Computed values

Co₃MgO₄ (Amm2); DFT-PBEsol (remark: not the ground state); net moment: 8.86 μB/formula unit
AuPS₄ (P1̄); optB86b-vdW; net moment: 0.00 μB/formula unit
Rh₃₁W (Pm3̄m); DFT-r2SCAN; net moment: 0.00 μB/formula unit
BMn₃Si (Pm3̄m); DFT-r2SCAN; net moment: 9.66 μB/formula unit
GeSn₂ (Cmcm); DFT-r2SCAN; net moment: 0.00 μB/formula unit
Ge₄SeSnTe₄ (R3m); r2SCAN+rVV10; net moment: 0.00 μB/formula unit
Ni₃O₆Sr₂ (R3̄c); r2SCAN+U (remark: the magnetic order is undecided); net moment: 0.00 μB/formula unit
As₃GeHf₂ (P4̄m2); DFT-r2SCAN; net moment: 0.00 μB/formula unit
PbMnCl2I2 (P2/m); LDA (VWN)+U (remark: another spin order may be lower); net moment: 5.00 μB/formula unit
FeGa₄ (P4/mmm); MS1 (remark: other calculations of this phase find no net moment); net moment: 1.96 μB/formula unit
MgNi₅Sb (P4/mmm); DFT-r2SCAN; net moment: 0.00 μB/formula unit
P₂Sc₃ (Pnma); r2SCAN+rVV10; net moment: 0.00 μB/formula unit
CCrY₂Zn (P4/mmm); DFT-r2SCAN; net moment: 2.39 μB/formula unit
LiMnIrO6 (P312); DFT-PBEsol (remark: doubtful: a reported test of magnetic order or of stability may not show what is said of it; another spin order may be lower); net moment: 1.07 μB/formula unit
Al₄O₇V (Cmcm); r2SCAN+U; net moment: 0.00 μB/formula unit
AlMnPd₆ (P4/mmm); DFT-r2SCAN; net moment: 4.57 μB/formula unit